First-principles data

* ZrRhAuZn in #119: PBEsol+DMFT linear specific heat coefficient γ 2.708 mJ/(mol K²)
* Co₄Ni₅Pt in #38: PBEsol+DMFT linear specific heat coefficient γ 196.3 mJ/(mol K²)
* CrCo5 in Amm2: PBEsol+DMFT linear specific heat coefficient γ 40.182 mJ/(mol K²)
* TiNi₂ in #227, -1.6% [001] uniaxial strain: PBEsol+DMFT linear specific heat coefficient γ 11.202 mJ/(mol K²)